Calculated properties

formula; space group; system; method; remark; surface energy σ [J/m²]; experimental value
β-B2O3(100) slab; #36; -; r²SCAN; -; 0.8; B2O3 (phase not stated): mean surface energy = 0.096 J/m² (solid)
chalcopyrite CuAlTe2(110) slab; -; -; r²SCAN; -; 0.4; -
ScCd2(22-43) slab; #180; -; r²SCAN; -; 0.9; -
ordered Mg0.5Cd0.5Se(113) slab; #115; -; r2SCAN+rVV10; -; 0.7; -
YZr4N4(31-2) slab; #12; -; r2SCAN+rVV10; -; 1.7; -
BaY2S4(001) slab; #62; S-terminated, with BaS beneath; r2SCAN+rVV10; -; 0.8; -
LaYIrGa; Amm2; (010) surface, 10.4 Å film; optB86b-vdW; doubtful: it includes the strain energy of another functional's geometry; 1.2; -
LiMn2B7(001) slab; #6; spin polarization neglected; r²SCAN; -; 1.7; -
Ca3Ge2As4(100) slab; #14; terminated by Ca (out of CaGe), with half a plane of As, As, Ge (out of CaGe) and 2 Ca beneath; r²SCAN; -; 0.8; -
Li2BeSnTe4(101) slab; #121; -; r2SCAN+rVV10; -; 0.4; -
AgHgVO4(110) slab; #74; -; r²SCAN; -; 0.2; -
LuPb3(221) slab; #221; -; r²SCAN; -; 0.4; -
BaAl2Se4(001) slab; #66; terminated by half a plane of Ba, with Se beneath; r2SCAN+rVV10; -; 0.6; -
TaSiN2H(11-20) slab; #156; -; r2SCAN+rVV10; -; 2.7; -
Ba2SnS4(110) slab; #14; Ba-terminated, with S beneath; r2SCAN+rVV10; -; 0.4; -
WRe(103) slab; #129; -; r²SCAN; -; 3.5; -
ZrMoN2(210) slab; #123; -; r²SCAN; perhaps lowered by a distortion; 1.6; -
Be2Hf(11-20) slab; #191; 7.5 Å thin film; GGA-PBEsol; -; 2.8; -
MnFe3Al; P21/c; (010) surface, another cut; r²SCAN; -; 2.1; -
YAu3(201) slab; #59; -; r²SCAN; -; 0.9; -
ordered Sc0.5Al0.5N(100) slab; #129; 12.3 Å thin film; HSE; -; 2.6; -
L10 MnPt(001) slab; -; terminated by half a plane of Mn, with Pt beneath; r²SCAN; -; 2.3; -
Mg2Nb2O7(110) slab; #12; O-terminated, with O and Mg beneath; r²SCAN; -; 1.0; -
Sc4SeS5; C2/m; (001) surface; r²SCAN; -; 0.5; -
ordered Ba0.5Ca0.5N2(112) slab; #12; -; r²SCAN; -; 0.6; -
Zr2NiAl3; R-3m; (10-14) surface, no spin; GGA-PBEsol; -; 2.1; -
LiAlTe2(101) slab; #122; -; r2SCAN+rVV10; -; 0.5; -
ordered Mg0.25Zn0.75O(100) slab; #139; 4.3 Å thin film; MACE-MPA-0 (machine-learned potential); -; 0.7; -
Ti4VGa3(101) slab; #140; 11.0 Å thin film; GGA-PBEsol; -; 2.1; -
pseudo-scheelite CsO4I(001) slab; -; 21.6 Å thin film; HSE; -; 0.1; -
V2PdN(20-23) slab; #194; -; r²SCAN; -; 2.2; -
La5Ag4Cu(101) slab; #123; 14.5 Å thin film; r²SCAN; -; 0.9; -